{"compound": "In5N2As3", "space_group": "C2", "method": "PET-OMat-S+D3(BJ) (machine-learned potential)", "volume of the conventional unit cell [Å³]": 448.8, "number of atoms in the cell": 20}
{"compound": "orthorhombic PtGeAs", "space_group": "Pbca, no. 61", "method": "DFT (r2SCAN)", "unit cell volume (Z = 8) [Å³]": 431.8, "volume per atom [Å³]": 17.99}
{"compound": "hexagonal ScCo3B2", "space_group": "P6/mmm, no. 191", "method": "DFT (PBEsol)", "conventional cell volume (Z = 1) [Å³]": 59.53, "volume per atom [Å³]": 9.921}
{"compound": "cubic TiIrZn2", "space_group": "F-43m, no. 216", "method": "PET-MAD-S 1.6 (machine-learned potential)", "volume of the unit cell [Å³]": 230.2, "number of atoms in the cell": 16}